- lead zinc sulfide (PbZnS$_2$) (P3m1, trigonal): MACE-MPA-0 (machine-learned potential) volume of the conventional unit cell (Z = 1) 106.9 Å³
- Ni$_2$CuIn$_4$ intermetallic (I4/mmm, tetragonal): TM unit-cell volume (14 atoms) 238.8 Å³